First-principles data

orthorhombic SrDy2S4 (space group Pnma, No. 62) | r2SCAN meta-GGA | vibrational Helmholtz free energy at 50 K 32 meV/atom | vibrational Helmholtz free energy at 100 K 28 meV/atom | vibrational Helmholtz free energy at 200 K 9 meV/atom | vibrational Helmholtz free energy at 298 K -20 meV/atom | vibrational Helmholtz free energy at 600 K -154 meV/atom | vibrational Helmholtz free energy at 1000 K -390 meV/atom